First-principles data

At the HSE06 hybrid DFT level, hexagonal PbO (P63/mmc) shows a unit cell volume of 69.67 Å³ and a number of formula units Z of 2.

At the HSE06 hybrid DFT level, imiterite HgAg2S2 shows a unit cell volume (10 atoms) of 210.6 Å³.

According to r2SCAN meta-GGA, tetragonal Ru4VGe3 (I4/mmm) has a unit cell volume (16 atoms) of 216.3 Å³.

At the MACE-MPA-0 (machine-learned potential) level, monoclinic NbLuO4 (P21) shows a unit cell volume of 144.1 Å³ and a number of atoms in the cell of 12.

At the GGA-PBEsol level, trigonal V7WN8 (P-3m1) shows a unit cell volume (Z = 1) of 138.2 Å³.

According to r2SCAN meta-GGA, rhombohedral ZrCaN2 (R-3m) has a unit cell volume (hexagonal axes, 12 atoms) of 159.2 Å³.

At the r2SCAN meta-GGA level, hexagonal Li10B8C (P-6m2) shows a unit cell volume (Z = 1) of 189.8 Å³.

At the SevenNet-0 (machine-learned potential) level, monoclinic PbTeO3 (P21/m) shows a unit cell volume of 180.9 Å³ and a number of formula units Z of 2.